Computed values

Compound; Symmetry; Theory; Remark; Result
LuHf3Be4Ge3Si; P-6m2, No. 187; r2SCAN meta-GGA; -; unit-cell volume (12 atoms) 179.3 Å³
alpha-quartz SiO2; P3221, No. 154; DFT-LDA; -; "unit cell volume 103.0 Å³; number of atoms in the cell 9; volume per atom 11.45 Å³"
Sr4Ag3In; Pmm2, No. 25; r2SCAN meta-GGA; -; "volume of the conventional unit cell (8 atoms) 262.1 Å³; volume per atom 32.76 Å³"
Zn3Cd2S4Se; Cm; GGA-PBE; -; "unit cell volume 467.8 Å³; number of formula units Z 2"
SrLa2Ta2N6; I4/mmm, No. 139; r2SCAN meta-GGA; -; volume of the conventional unit cell (Z = 2) 338.8 Å³
ZrSSe; P3m1, No. 156; rev-vdW-DF2; -; "volume of the unit cell 71.33 Å³; number of atoms in the cell 3"
CsRb2AlF6; F-43m, No. 216; r2SCAN meta-GGA; -; "volume of the conventional unit cell 717.6 Å³; number of atoms in the cell 40; volume per atom 17.94 Å³"
Ag8Ga6Sn; R-3, No. 148; r2SCAN meta-GGA; -; "volume of the unit cell (hexagonal axes) 842.4 Å³; number of formula units Z 3"
Gd4BiSbO4; P4/mmm, No. 123; HSE06 hybrid DFT; -; "unit cell volume 206.4 Å³; number of formula units Z 1"
RbTaF3; Pm-3m, No. 221; PBE+rVV10L; doubtful: a missing or small moment may come from starting with too little spin, or none; "cell volume 81.74 Å³; number of formula units Z 1"
willemite-II Si3N4; I-43d; GGA-PBEsol; -; unit cell volume (Z = 4) 269.2 Å³
tetragonal PbTiO3; P4mm, No. 99; DFT-LDA; -; cell volume (5 atoms) 59.93 Å³
V3Ir2; Fmmm; GGA-PBEsol; -; "cell volume V 266.6 Å³; number of atoms in the cell 20"
SrSn3Se4; Pm; r2SCAN meta-GGA; -; unit cell volume (8 atoms) 229.8 Å³
MgMnCo2Ag2; P21/m; GGA-PBEsol; -; "unit cell volume 166.7 Å³; number of atoms in the cell 12"
LaCmAu2; Amm2, No. 38; r2SCAN meta-GGA; -; unit cell volume (8 atoms) 211.4 Å³